First-principles data

Task: estimate the r2SCAN result for a configurationally random alloy of CaAuZn (space group Imma).
Answer: average volume per atom 21 A^3/atom

Q: What does r2SCAN + spin-orbit coupling give for Al2Te5 (space group C2/m) (remark: The undoped crystal's own electrons and holes change the coefficient by 10 μV/K or more up to 10¹⁸ per cm³ at 900 K, and the second set's often at heavier doping and lower temperature too. Those values hang on the gap, and on giving electrons and holes the same relaxation time. r2SCAN usually makes a gap too narrow. HSE06 gives these bands a gap of 1.38 eV)?
A: The undoped Seebeck coefficient at 600 K is -166 μV/K and the undoped Seebeck coefficient at 900 K is -148 μV/K.